InTe (R3m) / PET-MAD-S 1.6+D3(BJ) (machine-learned potential) / unit-cell volume (hexagonal axes, 12 atoms): 422.5 Å³
Ba2RhNbO6 (Fm-3m) / DFT-r2SCAN / unit-cell volume (40 atoms): 531.2 Å³
Mo12InGd7O48 (Cm) / DFT-r2SCAN / unit-cell volume: 2327 Å³ / number of formula units Z: 2
GaAgZr (P6_3/mmc) / HISS+SOC / unit-cell volume (Z = 2): 109.9 Å³
ZnBr2 (I4_1/acd) / BEEF-vdW / unit-cell volume: 3245 Å³ / number of atoms in the cell: 96 / volume per atom: 33.80 Å³
GaB3P4 (P-43m) / PET-OMat-S (machine-learned potential) / unit-cell volume (Z = 1): 110.8 Å³
rocksalt CdS (Fm-3m) / r²SCAN+rVV10 / unit-cell volume: 160.0 Å³ / number of formula units Z: 4 / volume per atom: 20.00 Å³
Mn13Li11O32 (C2/m) / r²SCAN+U / unit-cell volume: 1073 Å³ / number of atoms in the cell: 112
NdCsO2 (P6_3/mmc) / DFT-r2SCAN / unit-cell volume (Z = 2): 161.9 Å³ / volume per atom: 20.24 Å³
D0a Ni3Ta / SevenNet-l3i5 (machine-learned potential) / unit-cell volume: 98.45 Å³ / number of atoms in the cell: 8
Ga6As (R-3m) / PET-OMAD-S (machine-learned potential) / unit-cell volume (hexagonal axes, Z = 6): 978.4 Å³ / volume per atom: 23.29 Å³
FrP3O8 (P-3) / DFT-r2SCAN / unit-cell volume: 170.4 Å³ / number of formula units Z: 1 / volume per atom: 14.20 Å³
Pd8MoV (P4/m) / DFT-r2SCAN / unit-cell volume (Z = 1): 146.2 Å³
SnMnSrBr6 (P-31c) / r²SCAN+U+rVV10 / unit-cell volume (Z = 2): 580.3 Å³ / volume per atom: 32.24 Å³
ScP (P6_3/mmc) / DFT-r2SCAN / unit-cell volume: 77.93 Å³ / number of atoms in the cell: 4 / volume per atom: 19.48 Å³
Al4AgPd3Ca2 (P-4m2) / DFT-r2SCAN / unit-cell volume (Z = 1): 193.3 Å³